{"compound": "francium potassium telluride (FrKTe₄)", "space_group": "P4/mmm", "method": "r2SCAN+rVV10", "mean Bader charge on francium atoms [e]": 0.77, "mean Bader charge on potassium atoms [e]": 0.80, "mean Bader charge on tellurium atoms [e]": -0.39}
{"compound": "Dy-Pd-In compound Dy₅Pd₂In₄", "space_group": "Pbam", "method": "r2SCAN meta-GGA", "mean Bader charge on dysprosium atoms [e]": 1.41, "mean Bader charge on palladium atoms [e]": -1.53, "mean Bader charge on indium atoms [e]": -1.00}
{"compound": "V-Fe-Ni compound VFe₄Ni₁₅", "space_group": "P4/mmm", "method": "r2SCAN meta-GGA", "mean Bader charge on vanadium atoms [e]": 1.16, "mean Bader charge on iron atoms [e]": 0.53, "mean Bader charge on nickel atoms [e]": -0.22}
{"compound": "SrNi₂GeAs", "space_group": "I4mm", "method": "r2SCAN meta-GGA", "mean Bader charge on strontium atoms [e]": 1.39, "mean Bader charge on nickel atoms [e]": -0.15, "mean Bader charge on germanium atoms [e]": -0.35, "mean Bader charge on arsenic atoms [e]": -0.74}
{"compound": "thorium rhodium boride (Th₂RhB₁₀)", "space_group": "Pbam", "method": "r2SCAN meta-GGA", "mean Bader charge on thorium atoms [e]": 2.07, "mean Bader charge on rhodium atoms [e]": -0.48, "mean Bader charge on boron atoms [e]": -0.37}
{"compound": "Fe-Ni-Sn compound FeNi₉Sn₂", "space_group": "P4/mmm", "method": "r2SCAN meta-GGA", "mean Bader charge on iron atoms [e]": 0.53, "mean Bader charge on nickel atoms [e]": -0.18, "mean Bader charge on tin atoms [e]": 0.56}
{"compound": "Pr-Mn-Al compound PrMn₄Al₈", "space_group": "I4/mmm", "method": "r2SCAN meta-GGA", "mean Bader charge on praseodymium atoms [e]": 1.30, "mean Bader charge on manganese atoms [e]": -0.94, "mean Bader charge on aluminum atoms [e]": 0.31}
{"compound": "Ca3Pt3Ga8", "space_group": "Immm", "method": "r2SCAN meta-GGA", "mean Bader charge on calcium atoms [e]": 1.40, "mean Bader charge on platinum atoms [e]": -1.20, "mean Bader charge on gallium atoms [e]": -0.07}
{"compound": "Pd-Au compound Pd₄Au₅", "space_group": "Immm", "method": "r2SCAN meta-GGA", "mean Bader charge on palladium atoms [e]": 0.06, "mean Bader charge on gold atoms [e]": -0.05}
{"compound": "C₁₀H₂₆Co₃N₄O₂₀P₄", "space_group": "P-1", "method": "r2SCAN+U+rVV10", "mean Bader charge on nitrogen atoms [e]": -1.33, "mean Bader charge on hydrogen atoms [e]": 0.43, "mean Bader charge on cobalt atoms [e]": 1.48, "mean Bader charge on carbon atoms [e]": 0.31, "mean Bader charge on phosphorus atoms [e]": 3.64, "mean Bader charge on oxygen atoms [e]": -1.40}
{"compound": "Ti-Cr-Bi compound Ti₄CrBi₂", "space_group": "I4/mcm", "method": "r2SCAN meta-GGA", "mean Bader charge on titanium atoms [e]": 1.05, "mean Bader charge on chromium atoms [e]": -1.74, "mean Bader charge on bismuth atoms [e]": -1.24}
{"compound": "Ba3SrAg4", "space_group": "Pm", "method": "r2SCAN meta-GGA", "mean Bader charge on barium atoms [e]": 1.09, "mean Bader charge on strontium atoms [e]": 1.26, "mean Bader charge on silver atoms [e]": -1.14}
{"compound": "Y-Mg-Pt compound Y₆Mg₂₃Pt", "space_group": "Fm-3m", "method": "r2SCAN meta-GGA", "mean Bader charge on yttrium atoms [e]": 1.42, "mean Bader charge on magnesium atoms [e]": -0.25, "mean Bader charge on platinum atoms [e]": -2.82}
{"compound": "Nd-Rh-In compound Nd₂Rh₂In", "space_group": "P4/mbm", "method": "r2SCAN meta-GGA", "mean Bader charge on neodymium atoms [e]": 1.42, "mean Bader charge on rhodium atoms [e]": -1.25, "mean Bader charge on indium atoms [e]": -0.33}
{"compound": "Y-Pd-Cu compound YPd₆Cu₅", "space_group": "Cmmm", "method": "r2SCAN meta-GGA", "mean Bader charge on yttrium atoms [e]": 1.70, "mean Bader charge on palladium atoms [e]": -0.42, "mean Bader charge on copper atoms [e]": 0.16}
{"compound": "α-KYW₂O₈", "method": "r2SCAN meta-GGA", "mean Bader charge on potassium atoms [e]": 0.88, "mean Bader charge on yttrium atoms [e]": 2.32, "mean Bader charge on tungsten atoms [e]": 3.08, "mean Bader charge on oxygen atoms [e]": -1.17}
{"compound": "Nb-Ni-Sn compound Nb₂Ni₂Sn", "space_group": "Cmmm", "method": "r2SCAN meta-GGA", "mean Bader charge on niobium atoms [e]": 0.94, "mean Bader charge on nickel atoms [e]": -0.71, "mean Bader charge on tin atoms [e]": -0.46}
{"compound": "BiMgO(PO₄)", "space_group": "P2₁/c", "method": "r2SCAN meta-GGA", "mean Bader charge on bismuth atoms [e]": 2.00, "mean Bader charge on magnesium atoms [e]": 1.78, "mean Bader charge on phosphorus atoms [e]": 3.88, "mean Bader charge on oxygen atoms [e]": -1.53}
{"compound": "potassium neptunium fluoride (K₅Np₂F₁₂)", "space_group": "P-1", "method": "r2SCAN+U", "mean Bader charge on potassium atoms [e]": 0.90, "mean Bader charge on neptunium atoms [e]": 2.60, "mean Bader charge on fluorine atoms [e]": -0.81}
{"compound": "molybdenum aluminum germanide (Mo₁₂AlGe₃)", "space_group": "Pmmm", "method": "r2SCAN meta-GGA", "mean Bader charge on molybdenum atoms [e]": 0.06, "mean Bader charge on aluminum atoms [e]": 1.25, "mean Bader charge on germanium atoms [e]": -0.64}
{"compound": "lithium copper uranium telluride (Li₂Cu₂UTe₄)", "space_group": "C2/m", "method": "r2SCAN+rVV10", "mean Bader charge on lithium atoms [e]": 0.90, "mean Bader charge on copper atoms [e]": 0.08, "mean Bader charge on uranium atoms [e]": 1.69, "mean Bader charge on tellurium atoms [e]": -0.91}
{"compound": "Fe2P-type Pt₂Ge", "method": "r2SCAN meta-GGA", "mean Bader charge on platinum atoms [e]": -0.38, "mean Bader charge on germanium atoms [e]": 0.76}
{"compound": "Sr-Y-In compound SrY₂In₃", "space_group": "P4/mmm", "method": "r2SCAN meta-GGA", "mean Bader charge on strontium atoms [e]": 1.27, "mean Bader charge on yttrium atoms [e]": 1.44, "mean Bader charge on indium atoms [e]": -1.39}
{"compound": "Cs2KGaSb2", "space_group": "Ibam", "method": "r2SCAN+rVV10", "mean Bader charge on cesium atoms [e]": 0.69, "mean Bader charge on potassium atoms [e]": 0.71, "mean Bader charge on gallium atoms [e]": 0.28, "mean Bader charge on antimony atoms [e]": -1.19}